| crystal | symmetry | functional | hole effective mass parallel to the layers [m_e] | hole DOS effective mass [m_e] | effective DOS Nv (T = 300 K) [cm⁻³] | splitting between the top valence band and the next same-spin band [eV] | absolute VBM↑–VBM↓ separation [eV] |
|---|---|---|---|---|---|---|---|
| MnFeCl4 | C2/m | r²SCAN+U+rVV10 | 4.3 | 5.7 | 3.4e+20 | 0.15 | 0.55 |
| FeH₁₀C₈O₁₂ | P-1 | r²SCAN+U+rVV10 | 16 | 13 | 1.1e+21 | 0.79 | 0.78 |